First-principles data

We ran PBEsol+DMFT on Al₆CoFe₅ (Cmmm) and found that its electronic heat capacity coefficient γ is 79.69 mJ/(mol K²). We ran PBEsol+DMFT on Ti2Mo (C2/m) and found that its electronic heat capacity coefficient γ is 11.157 mJ/(mol K²). When CoCu₃Mg₄ (P4/mmm) is calculated with PBEsol+DMFT, the electronic heat capacity coefficient γ is 20.272 mJ/(mol K²). When Cu₃MoTi₄ (P4/mmm) (-1.6% [100] uniaxial strain) is calculated with PBEsol+DMFT, the electronic heat capacity coefficient γ is 47.176 mJ/(mol K²). We ran PBEsol+DMFT on ordered Nb₀.₇₅Ta₀.₂₅Mo (P4/mmm) and found that its electronic heat capacity coefficient γ is 2.880 mJ/(mol K²). We ran PBEsol+DMFT on RuSrZn (P-6m2) and found that its electronic heat capacity coefficient γ is 9.183 mJ/(mol K²). When BiNiSe(001) (P2₁3) (thickness t = 9.2 Å) is calculated with PBEsol+DMFT, the electronic heat capacity coefficient γ is 5.805 mJ/(mol K²). When Co₄Cu₂NiRh (P4/mmm) is calculated with PBEsol+DMFT, the electronic heat capacity coefficient γ is 122.72 mJ/(mol K²). We ran PBEsol+DMFT on Se₂Ti (P6₃mc) and found that its electronic heat capacity coefficient γ is 2.358 mJ/(mol K²). When antiperovskite InNTi₃ is calculated with PBEsol+DMFT, the electronic heat capacity coefficient γ is 14.675 mJ/(mol K²). When Cu₈Ti(100) (I4/mmm) (thickness t = 7.7 Å) is calculated with PBEsol+DMFT, the electronic heat capacity coefficient γ is 17.046 mJ/(mol K²). We ran PBEsol+DMFT on IrSiTi (P-62m) and found that its electronic heat capacity coefficient γ is 6.255 mJ/(mol K²). When TaTiCo6 (Pmm2) (-1% biaxial strain in the (001) plane) is calculated with PBEsol+DMFT, the electronic heat capacity coefficient γ is 39.224 mJ/(mol K²). We ran PBEsol+DMFT on CrIr₃ (P2/m) (remark: not the ground state) and found that its electronic heat capacity coefficient γ is 19.152 mJ/(mol K²). When Ga₂O₇V₂(010) (C2/m) (thickness t = 4.3 Å) is calculated with PBEsol+DMFT, the electronic heat capacity coefficient γ is 69.50 mJ/(mol K²). When AlAsNi₅ (P4/mmm) is calculated with PBEsol+DMFT, the electronic heat capacity coefficient γ is 3.206 mJ/(mol K²). When Hf₂NbS₈Zr (P3m1) (at a pressure of 8 GPa) is calculated with PBEsol+DMFT, the electronic heat capacity coefficient γ is 7.18 mJ/(mol K²). When MoTa₅ (Cmmm) is calculated with PBEsol+DMFT, the electronic heat capacity coefficient γ is 16.464 mJ/(mol K²). When Ga₂IrRu (P4/mmm) is calculated with PBEsol+DMFT, the electronic heat capacity coefficient γ is 2.928 mJ/(mol K²). We ran PBEsol+DMFT on CoV₁₁ (Immm) (-2.4% [001] uniaxial strain) and found that its electronic heat capacity coefficient γ is 39.66 mJ/(mol K²). We ran PBEsol+DMFT on Nb2Fe2In (P4/mbm) and found that its electronic heat capacity coefficient γ is 15.275 mJ/(mol K²). When CaMgO₈Ti₄ (Amm2) is calculated with PBEsol+DMFT, the electronic heat capacity coefficient γ is 25.24 mJ/(mol K²). We ran PBEsol+DMFT on Y6MoSb2 (P-62m) and found that its electronic heat capacity coefficient γ is 14.256 mJ/(mol K²). When LaRu₂Sb₂ (I4/mmm) is calculated with PBEsol+DMFT, the electronic heat capacity coefficient γ is 7.795 mJ/(mol K²).